{"formula": "monoclinic SnTb5Te5", "sg": "C2/m", "xc": "r²SCAN", "minimum over directions of the r2SCAN phonon-limited resistivity ρ at 300 K [μΩ·cm]": 30.92}
{"formula": "monoclinic C2Mn5", "sg": "C2/c", "xc": "r²SCAN", "remark": "metallic, and in good metals electrons carry most of the heat", "B/G ratio": 1.74, "longitudinal speed of sound [km/s]": 5.98, "transverse acoustic velocity [km/s]": 3.41, "Debye-averaged speed of sound [km/s]": 3.79, "Debye temperature T_D [K]": 518, "minimal lattice thermal conductivity (k_min) [W/(m·K)]": 1.5}